DFT (r2SCAN) gives a (010) slab of orthorhombic La3Ni3Al (Cmcm) a r2SCAN molecular adsorption energy of CH4 of -0.10 eV.